Simulation summary

With r2SCAN meta-GGA, we obtain for Sr2Ca(BO3)2 in R-3m an energy above the convex hull of 30 meV per atom, a cohesive energy (E_coh) of 6.27 eV/atom and a theoretical density of 3.91 g/cm³.
With a learned potential, we obtain for amorphous Ge16Se84 a mass per unit volume of 4.020 g/cm³, an atomic density (N) of 31.053 atoms/nm³ and a ⟨r⟩ of 2.322.
With r2SCAN+rVV10, we obtain for AlHg2CuS4 in #82 an average volume per atom of 21.5 Å^3/atom.
Experimentally, Ga2O3 (R-3c) has a band gap of 5.1 eV (α, corundum). With HSE06 hybrid DFT, we obtain for α-Ga2O3 in R-3c a calculated bandgap energy of 4.55 eV.
Calculations on CuPt9Mn2 in #123 with r2SCAN meta-GGA yield a rigidity modulus of 85.0 GPa, a Young's modulus of 227 GPa, a Poisson's ratio ν of 0.34, a theoretical density of 18.1 g/cm³, a B of 232 GPa and a Ranganathan–Ostoja-Starzewski anisotropy index of 0.46.
Calculations on YbP5 in #4 with r2SCAN meta-GGA yield an Yb 5d PDOS per atom integrated over occupied states of 1.9, an Yb 4f PDOS per atom integrated over occupied states of 13.5, a band center ε_4f − EF of occupied Yb states of -0.96 eV, a P 3p PDOS per atom integrated over occupied states of 3.4 and a band center ε_3p − EF of occupied P states of -3.91 eV.
With r2SCAN meta-GGA, we obtain for Cu3Te2 in #155 an average volume per atom of 19.9 Å^3/atom.
With r2SCAN with HSE06 band edges, we obtain for a vacancy on the niobium sublattice (V_Nb) in NbO2 in #14 (in the growth regime where the defect forms most readily) a formation energy E_f of the defect with charge -1 for a Fermi level at the top of the valence band of 2.53 eV.
With r2SCAN+rVV10, we obtain for a-Zr0.65Ta0.35O2.175 (remark: a learned potential made the glass) a density (d) of 6.489 g/cm³, a Young's modulus of 126.678 GPa, a mean coordination of the cations of 6.333, a bond length (mean) of 2.089 Å and a formation energy relative to the pure elements of -3.417 eV/atom.
With r2SCAN meta-GGA, we obtain for Cs5Eu2F13 in C2/m a calculated bandgap energy of 0.00 eV.
With r2SCAN meta-GGA, we obtain for Cu2YGe2 in #139 an a-axis plasma energy of 4.9 eV and a plasma energy along the c axis of 4.5 eV.
Calculations on PuTlNa2Cl6 in #146 with r2SCAN+rVV10 yield an energy above the convex hull of 56 meV per atom, a cohesive energy (E_coh) of 3.69 eV/atom, a theoretical density of 4.16 g/cm³ and a formation enthalpy with spin-orbit coupling of -2.038 eV/atom.